Calculated properties

ordered Ti0.5Zr0.5TaSi (I4mm) by PBEsol+DMFT → linear specific heat coefficient γ 3.723 mJ/(mol K²)
CuNiTe (F-43m), under 5 GPa pressure by PBEsol+DMFT → linear specific heat coefficient γ 3.990 mJ/(mol K²)